First-principles data

formula, space group, system, theory, remark, result
ScZr4Se8, R-3m, -, r²SCAN, -, states at the Fermi level 0.38 per eV per atom
CuInSiS4, "I-4, No. 82", "Mg substituting for Cu, in the growth limit that most favours this defect", r2SCAN with HSE06 band edges, -, formation energy with Fermi level in mid gap 0.44 eV
Cs2PdSeTe, "Cm, No. 8", "Br substituting for Te, 1 of 7 replaced", vdW-DF2, doubtful: it includes the strain energy of another functional's geometry, substitution energy -0.80 eV
Er on AlGaSb2(110), -, -, r2SCAN with HSE06 band edges, this method failed a lab check: a barrier's change between two contacts on one III–V crystal; this method failed a lab check: a barrier's change between two nitrides or other such compounds on Si or Ge; 4f levels left out, electron barrier 0.24 eV; hole barrier 0.60 eV
ZnBeTe2, "Pmc21, No. 26", at 300 kelvin, r2SCAN+rVV10, -, frequency below which heat is carried in 100 nm grains (50%) 66 cm-1; frequency below which heat is carried in 100 nm grains (90%) 115 cm-1
AgAu8Ga6, R-3, -, r²SCAN, -, energy of formation -0.15 eV/atom
KSbTeSe, P21/c, -, vdW-DF-cx, -, net moment 0.00 μB/atom
Cs2Te2S, "Pnma, No. 62", -, r2SCAN+rVV10, -, shear modulus 9 GPa; Young's modulus 22 GPa
NdPdAs, "P63/mmc, No. 194", hole carriers, r2SCAN+SOC, "The undoped crystal's own electrons and holes change the coefficient by 10 μV/K or more up to 10²⁰ per cm³ at 300 K, up to 10²¹ at 600 K and up to 10²¹ at 900 K, and the second set's often at heavier doping and lower temperature too. Those values, of which some even have their sign reversed, hang on the overlap, and on giving electrons and holes the same relaxation time. r2SCAN can close a real gap. In the DFT code and without spin-orbit coupling, HSE06 gives these bands no gap", Seebeck coefficient at 300 K (doping 1e+18 per cm³) -8 μV/K; Seebeck coefficient at 300 K (doping 1e+19 per cm³) -7 μV/K; Seebeck coefficient at 300 K (doping 1e+20 per cm³) -6 μV/K; Seebeck coefficient at 300 K (doping 1e+21 per cm³) 10 μV/K
La2Au4Al3Sn, "P-4m2, No. 115", -, r²SCAN, -, mean Bader basin volume (La) 22.6 Å³; mean Bader basin volume (Au) 29.9 Å³; mean Bader basin volume (Al) 9.8 Å³; mean Bader basin volume (Sn) 22.0 Å³
AlInN2(100) [wurtzite (11-20)] with an InPS4(100) overlayer, -, -, r2SCAN+rVV10, -, work of separation 0.77 J/m²; shortest distance across 1.64 Å; interface dipole 1.00 eV
PrVO4, I41/amd, at 300 K, r²SCAN, -, frequency below which heat is carried in 100 nm grains (50%) 73 cm-1; frequency below which heat is carried in 100 nm grains (90%) 181 cm-1